Computed values

We ran r2SCAN on Y$_{2}$NS [R3m] and found that its mean Bader charge (Y) is 1.76 e, its mean Bader charge (N) is -2.05 e and its mean Bader charge (S) is -1.47 e.